Calculated properties

When LuPtGa2 (P4/mmm, #123) is calculated with DFT-PBEsol, the volume of the conventional unit cell is 69.43 Å³ and the number of formula units Z is 1. When TaAgCu4 (F-43m) is calculated with SevenNet-l3i5 (machine-learned potential), the volume of the unit cell (24 atoms) is 326.6 Å³. When Ag2GaAlS4 (I-4, #82) is calculated with WC, the volume of the unit cell is 336.2 Å³, the number of formula units Z is 2 and the volume per atom is 21.01 Å³. When HfZr3Mn8 (P3m1, #156) is calculated with SevenNet-0 (machine-learned potential), the unit-cell volume is 172.5 Å³, the number of formula units Z is 1 and the volume per atom is 14.37 Å³. We ran DFT-r2SCAN on InTaSe2 (P-6m2) and found that its volume of the unit cell is 92.40 Å³ and its number of atoms in the cell is 4. We ran DFT-r2SCAN on NaN3 (C2/m) and found that its unit cell volume is 111.9 Å³ and its number of atoms in the cell is 8. When MgSc2Hf (Cmmm, #65) is calculated with DFT-r2SCAN, the volume of the conventional unit cell (Z = 2) is 187.3 Å³ and the volume per atom is 23.42 Å³. When RbKZn2P2 (P-3m1, #164) is calculated with DFT-PBEsol, the unit cell volume is 146.5 Å³ and the number of formula units Z is 1. We ran DFT-PBE on BeZnO2 (I-42d, #122) and found that its cell volume V is 148.8 Å³ and its number of atoms in the cell is 16. We ran DFT-HSE06 on ordered Sc0.25Al0.75N (Amm2, #38) and found that its volume of the conventional unit cell (16 atoms) is 182.1 Å³ and its volume per atom is 11.38 Å³. When Cs2AgBiBr6 (Fm-3m) is calculated with PET-OMAD-S (machine-learned potential), the unit-cell volume is 1400 Å³ and the number of formula units Z is 4. When PbCdSTe (P4/mmm) is calculated with rSCAN, the conventional cell volume (4 atoms) is 111.9 Å³.